Calculated properties

crystal  space group  method  k_film(365 nm)  film n at 365 nm
Pr₃Mg₂Zn₉  Immm, #71  r2SCAN+rVV10, with independent particles  2.65  1.98
La₅CS₄  I4/m, #87  r2SCAN, with independent particles  0.74  2.22